Computed values

formula & symmetry & functional & cell volume (Z = 4) [Å³] \\
\hline
RbAc(HF2)2F2 & C2/c & r2SCAN & 552.0 \\